At the r2SCANh level, TiPoO4 in No. 30 shows a formation energy of -2.17 eV per atom.

At the DFT (r2SCAN) level, HfNbSb in No. 59 shows a formation energy of -0.47 eV per atom.

At the r2SCAN+rVV10 level, EuPd15Se32 in No. 1 shows a formation energy of -0.36 eV per atom.

At the DFT (r2SCAN) level, AuZn2 in No. 62 shows a formation energy of -0.20 eV per atom.

According to r2SCAN+rVV10, Sn6P2TeSe3 in C2/m has a formation energy of -0.23 eV per atom.

According to DFT-PBEsol, RbKBa2P2 in P-4m2 (2 + 2 superlattice) has a formation energy of -0.65 eV per atom.

At the r2SCAN+U level, Li2Tl2NiF6 in No. 166 shows a formation energy of -2.42 eV per atom.

According to DFT (LDA), Zr3O in No. 182 (remark: doubtful: it includes the strain energy of another functional's geometry) has a formation energy of -1.59 eV per atom.

At the r2SCAN+U level, CuCd3O4 in No. 12 shows a formation energy of -1.14 eV per atom.

According to r2SCAN+rVV10+SOC, Mo2Re2S5TeSe2 in Pm (remark: doubtful: it includes the strain energy of another functional's geometry) has a formation energy of -0.57 eV per atom.

According to rVV10, Rh2S3 in Pbcn has a formation energy of -0.52 eV per atom. When it is measured, the formation enthalpy is -262.8 kJ/mol (298 K).

According to DFT-PBEsol, LiTlTe2 in No. 122 has a formation energy of -0.40 eV per atom.

According to PET-OMAD-S (machine-learned potential), TiRuAl2 in No. 216 has a formation energy of -0.53 eV per atom.

According to r2SCAN+rVV10, PbC2O4 in No. 2 has a formation energy of -1.32 eV per atom. In experiments on PbC2O4 (P-1), the formation enthalpy is -851.4 kJ/mol (298 K).

At the DFT (r2SCAN) level, BiTlSeTe in P-6m2 shows a formation energy of -0.42 eV per atom.

According to vdW-DF-C09, Pd2NiSn in No. 129 has a formation energy of -0.34 eV per atom.